Computed values

When positive charge carriers (holes) in MgHg4Se5 [No. 119] is calculated with HSE06 with spin–orbit coupling, the thermopower at 300 K for a doping level of 1e+18 cm⁻³ is 474 uV/K, the thermopower at 300 K for a doping level of 1e+19 cm⁻³ is 284 uV/K, the thermopower at 300 K for a doping level of 1e+20 cm⁻³ is 121 uV/K and the thermopower at 300 K for a doping level of 1e+21 cm⁻³ is 35 uV/K.
When conduction-band electrons in Ca2TeO5 [No. 15] is calculated with HSE06 with spin–orbit coupling, the thermopower at 300 K for a doping level of 1e+18 cm⁻³ is -413 uV/K, the thermopower at 300 K for a doping level of 1e+19 cm⁻³ is -222 uV/K and the thermopower at 300 K for a doping level of 1e+20 cm⁻³ is -74 uV/K.
When conduction-band electrons in LiMgAuSn [No. 216] is calculated with HSE06 with spin–orbit coupling, the thermopower at 300 K for a doping level of 1e+18 cm⁻³ is 0 uV/K, the thermopower at 300 K for a doping level of 1e+19 cm⁻³ is 0 uV/K, the thermopower at 300 K for a doping level of 1e+20 cm⁻³ is 0 uV/K and the thermopower at 300 K for a doping level of 1e+21 cm⁻³ is -1 uV/K.
When conduction-band electrons in Sr3(BO3)2 [No. 167] is calculated with HSE06 with spin–orbit coupling, the thermopower at 300 K for a doping level of 1e+18 cm⁻³ is -397 uV/K, the thermopower at 300 K for a doping level of 1e+19 cm⁻³ is -207 uV/K and the thermopower at 300 K for a doping level of 1e+20 cm⁻³ is -66 uV/K.
We ran HSE06 with spin–orbit coupling on positive charge carriers (holes) in BaCa2P2 [No. 164] and found that its thermopower at 300 K for a doping level of 1e+18 cm⁻³ is 656 uV/K, its thermopower at 300 K for a doping level of 1e+19 cm⁻³ is 460 uV/K, its thermopower at 300 K for a doping level of 1e+20 cm⁻³ is 283 uV/K and its thermopower at 300 K for a doping level of 1e+21 cm⁻³ is 154 uV/K.
When electrons in DyCuPb [P63mc] is calculated with r2SCAN with spin–orbit coupling (remark: The undoped crystal's own electrons and holes change the coefficient by 10 μV/K or more up to 10²¹ per cm³ at 300 K, up to 10²¹ at 600 K and up to 10²¹ at 900 K, and the second set's often at heavier doping and lower temperature too. Those values hang on the overlap, and on giving electrons and holes the same relaxation time. r2SCAN can close a real gap. In the DFT code and without spin-orbit coupling, HSE06 gives these bands no gap), the thermopower at 300 K for a doping level of 1e+18 cm⁻³ is -15 uV/K, the thermopower at 300 K for a doping level of 1e+19 cm⁻³ is -15 uV/K, the thermopower at 300 K for a doping level of 1e+20 cm⁻³ is -15 uV/K and the thermopower at 300 K for a doping level of 1e+21 cm⁻³ is -15 uV/K.
When conduction-band electrons in Ca2MoO5 [No. 5] is calculated with HSE06 with spin–orbit coupling (remark: The electrons are so heavy that they may hop rather than move in bands, which the calculation assumes), the thermopower at 300 K for a doping level of 1e+18 cm⁻³ is -740 uV/K, the thermopower at 300 K for a doping level of 1e+19 cm⁻³ is -542 uV/K, the thermopower at 300 K for a doping level of 1e+20 cm⁻³ is -349 uV/K and the thermopower at 300 K for a doping level of 1e+21 cm⁻³ is -180 uV/K.
When positive charge carriers (holes) in Ba3Ge6O9N4 [No. 143] is calculated with r2SCAN with spin–orbit coupling (remark: The holes are so heavy that they may hop rather than move in bands, which the calculation assumes), the thermopower at 300 K for a doping level of 1e+18 cm⁻³ is 765 uV/K, the thermopower at 300 K for a doping level of 1e+19 cm⁻³ is 566 uV/K, the thermopower at 300 K for a doping level of 1e+20 cm⁻³ is 367 uV/K and the thermopower at 300 K for a doping level of 1e+21 cm⁻³ is 165 uV/K.
We ran HSE06 with spin–orbit coupling on conduction-band electrons in Cu2In2TeS3 [No. 5] and found that its thermopower at 300 K for a doping level of 1e+18 cm⁻³ is -238 uV/K, its thermopower at 300 K for a doping level of 1e+19 cm⁻³ is -86 uV/K and its thermopower at 300 K for a doping level of 1e+20 cm⁻³ is -25 uV/K.
When conduction-band electrons in Rb2MgH4 [No. 62] is calculated with HSE06 with spin–orbit coupling, the thermopower at 300 K for a doping level of 1e+18 cm⁻³ is -567 uV/K, the thermopower at 300 K for a doping level of 1e+19 cm⁻³ is -370 uV/K, the thermopower at 300 K for a doping level of 1e+20 cm⁻³ is -184 uV/K and the thermopower at 300 K for a doping level of 1e+21 cm⁻³ is -33 uV/K.
We ran HSE06 with spin–orbit coupling on conduction-band electrons in brannerite-type ZnV2O6 and found that its thermopower at 300 K for a doping level of 1e+18 cm⁻³ is -763 uV/K, its thermopower at 300 K for a doping level of 1e+19 cm⁻³ is -565 uV/K, its thermopower at 300 K for a doping level of 1e+20 cm⁻³ is -368 uV/K and its thermopower at 300 K for a doping level of 1e+21 cm⁻³ is -179 uV/K.
We ran r2SCAN with spin–orbit coupling on positive charge carriers (holes) in TiO(SO4) [No. 15] (remark: The holes are so heavy that they may hop rather than move in bands, which the calculation assumes) and found that its thermopower at 300 K for a doping level of 1e+18 cm⁻³ is 757 uV/K, its thermopower at 300 K for a doping level of 1e+19 cm⁻³ is 558 uV/K, its thermopower at 300 K for a doping level of 1e+20 cm⁻³ is 360 uV/K and its thermopower at 300 K for a doping level of 1e+21 cm⁻³ is 168 uV/K.
When conduction-band electrons in KAuO2 [No. 47] is calculated with HSE06 with spin–orbit coupling, the thermopower at 300 K for a doping level of 1e+18 cm⁻³ is -552 uV/K, the thermopower at 300 K for a doping level of 1e+19 cm⁻³ is -355 uV/K, the thermopower at 300 K for a doping level of 1e+20 cm⁻³ is -171 uV/K and the thermopower at 300 K for a doping level of 1e+21 cm⁻³ is -55 uV/K.
When positive charge carriers (holes) in Ag2CuPTe4 [No. 82] is calculated with r2SCAN with spin–orbit coupling (remark: The undoped crystal's own electrons and holes change the coefficient by 10 μV/K or more up to 10¹⁹ per cm³ at 300 K, up to 10²⁰ at 600 K and up to 10²⁰ at 900 K, and the second set's often at heavier doping and lower temperature too. Those values hang on the overlap, and on giving electrons and holes the same relaxation time. r2SCAN can close a real gap. HSE06 gives these bands a gap of 0.37 eV), the thermopower at 300 K for a doping level of 1e+18 cm⁻³ is 3 uV/K, the thermopower at 300 K for a doping level of 1e+19 cm⁻³ is 38 uV/K, the thermopower at 300 K for a doping level of 1e+20 cm⁻³ is 79 uV/K and the thermopower at 300 K for a doping level of 1e+21 cm⁻³ is 40 uV/K.
When conduction-band electrons in Ca6PtO8 [No. 225] is calculated with HSE06 with spin–orbit coupling, the thermopower at 300 K for a doping level of 1e+18 cm⁻³ is -552 uV/K, the thermopower at 300 K for a doping level of 1e+19 cm⁻³ is -355 uV/K, the thermopower at 300 K for a doping level of 1e+20 cm⁻³ is -170 uV/K and the thermopower at 300 K for a doping level of 1e+21 cm⁻³ is -48 uV/K.
We ran r2SCAN with spin–orbit coupling on positive charge carriers (holes) in SrAlSi5O2N7 [No. 1] and found that its thermopower at 300 K for a doping level of 1e+18 cm⁻³ is 600 uV/K, its thermopower at 300 K for a doping level of 1e+19 cm⁻³ is 402 uV/K, its thermopower at 300 K for a doping level of 1e+20 cm⁻³ is 212 uV/K and its thermopower at 300 K for a doping level of 1e+21 cm⁻³ is 71 uV/K.